Simulation summary

Compound; Space group; Functional; Volume [Å³/atom]
Fe3GaGe2; P6/mmm; r2SCAN; 14.5
TaCuSn; P63/mmc; LDA; 16.2
In3La3Rh2; C2/m; r2SCAN; 26.1
AgCuAlF6; C2/c; r2SCAN+U; 13.1